| Compound | Symmetry | Method | Depth of the self-trapped hole's level [eV] | Hole self-trapping energy [eV] |
|---|---|---|---|---|
| Mg2Te3O8 | C2/c | r2SCAN | 2.02 | 0.723 |